DFT-r2SCAN predicts that lanthanum aluminate (LaAlO3) (space group Imma, No. 74) has an electron effective mass for density of states calculations of 0.65 m_0, a N_C (300 K) of 1.3e+19 per cm³, an energy of the next conduction band above the lowest one of 0.23 eV, an effective mass of a hole (m*_h) of 1.7 m_0, a m_dh* of 4.5 m_0 and a N_V (300 K) of 2.4e+20 per cm³. r²SCAN+U predicts that BaTm2NiO5 (space group Immm, No. 71) has an electron effective mass for density of states calculations of 0.73 m_0, a N_C (300 K) of 1.6e+19 per cm³, a CB1–CB2 separation within the CBM spin channel of 0.74 eV, an effective mass of a hole (m*_h) of 1.6 m_0, a m_dh* of 2.6 m_0 and a N_V (300 K) of 1e+20 per cm³. r²SCAN+rVV10 gives Cs2Rb3KCl6 (space group C2/m, No. 12) an electron effective mass for density of states calculations of 0.43 m_0, a N_C (300 K) of 7e+18 per cm³, an energy of the next conduction band above the lowest one of 0.64 eV, an effective mass of a hole (m*_h) of 6.3 m_0, a m_dh* of 14 m_0 and a N_V (300 K) of 1.3e+21 per cm³. r²SCAN+rVV10 predicts that C8H6Mn2O6S3 (space group P2_1/m, No. 11) has an electron effective mass for density of states calculations of 6.4 m_0, a N_C (300 K) of 4.1e+20 per cm³, an energy of the next conduction band above the lowest one of 0.44 eV, a m_dh* of 20 m_0, a N_V (300 K) of 2.3e+21 per cm³ and a splitting of the top two valence bands of 0.00 eV.